| compound | space group | method | result |
|---|---|---|---|
| BaCaZrSnO<sub>6</sub> | F-43m | PET-OMAD-S (machine-learned potential) | conventional cell volume (40 atoms) 553.4 Å³; volume per atom 13.83 Å³ |
| antifluorite dimagnesium carbide | - | DFT-PBEsol | conventional cell volume (12 atoms) 159.3 Å³ |
| Ti<sub>3</sub>Sn<sub>2</sub>O<sub>10</sub> | Cmm2 | r²SCAN+rVV10 | conventional cell volume (60 atoms) 660.6 Å³ |
| InGaSe<sub>2</sub> | C2/c | DFT-r2SCAN | conventional cell volume 435.4 Å³; number of formula units Z 4 |